Mg3La3Ir2Au intermetallic (#189), (10-10) slab, 13.1 Å slab
functional: GGA-PBEsol
density of states within about 0.2 eV of the Fermi level: 0.634 states/eV per atom